r2SCAN run on La7Sn3N2 (lanthanum tin nitride) (space group Cmmm) finished: La 5d partial density of states at the Fermi level per eV per La atom = 0.67, La 4f partial density of states at the Fermi level per eV per La atom = 0.11, Sn 5s partial density of states at the Fermi level per eV per Sn atom = 0.018, Sn 5p partial density of states at the Fermi level per eV per Sn atom = 0.27, N 2p partial density of states at the Fermi level per eV per N atom = 0.052
r2SCAN run on Li2AgGe (lithium silver germanide) (space group R-3m) finished: width of the energy range where the principal components of Re ε differ in sign = 0.25 eV, mean interband ε″ (800–2500 nm) = 26
r2SCAN run on Y8SiSe3S4 (space group R-3m) finished: K_0 = 87 GPa
r2SCAN run on BiSc5Se4 (space group Immm), (001) surface finished: E_surf = 0.6 J/m²